Calculated properties

formula	space group	functional	remark	result
Cu3ZnO6H6Cl2	R-3m	HSE	-	ε_inf 3.22; refractive index n 1.79; linear birefringence 0.023; normal-incidence reflectivity from ε∞ 0.081; electronic polarizability αe 19.2 Å³ per formula unit
BaTh(PO4)2	C2/c	HSE	-	ε_inf 3.04; refractive index n 1.74; linear birefringence 0.091; normal-incidence reflectivity from ε∞ 0.074; electronic polarizability αe 15.7 Å³ per formula unit
CrCaBaF7	P2/c	r2SCAN+U and HSE06	-	ε_inf 2.31; ε_ionic 5.96; refractive index n 1.52; linear birefringence 0.021; normal-incidence reflectivity from ε∞ 0.043; electronic polarizability αe 10.1 Å³ per formula unit
LaTa7O19	P-6c2	HSE	-	ε_inf 4.71; refractive index n 2.17; linear birefringence 0.064; normal-incidence reflectivity from ε∞ 0.136; electronic polarizability αe 44.6 Å³ per formula unit
SiSeS	P21/c	r2SCAN and r2SCAN+rVV10	-	ε_inf 4.75; ε_ionic 1.30; refractive index n 2.18; linear birefringence 0.350; normal-incidence reflectivity from ε∞ 0.138; electronic polarizability αe 9.95 Å³ per formula unit
Nb2SrO4	Pbcm	r²SCAN	-	ε_inf 7.86; ε_ionic 3.83; refractive index n 2.80; linear birefringence 1.076; normal-incidence reflectivity from ε∞ 0.225; electronic polarizability αe 15.6 Å³ per formula unit
KZnBe3F9	P-6c2	HSE	-	ε_inf 1.82; refractive index n 1.35; linear birefringence 0.005; normal-incidence reflectivity from ε∞ 0.022; electronic polarizability αe 9.24 Å³ per formula unit
CrBa2O4	Pnma	r2SCAN+U and HSE06	has imaginary modes	ε_inf 3.77; ε_ionic 17.9; refractive index n 1.94; linear birefringence 0.085; normal-incidence reflectivity from ε∞ 0.102; electronic polarizability αe 13.6 Å³ per formula unit